Computed values

In2Se (space group P-3m1), -1.5% biaxial strain in the (11-20) plane, other dimensions held | DFT (PBEsol) | lowest optical phonon at the zone centre (negative if imaginary): 90.43 cm⁻¹